Simulation summary

[DFT (r2SCAN)] Cs2Mg3H8 in C2/m (remark: the crystal is unstable): decomposition energy per H2 released = 0.35 eV per molecule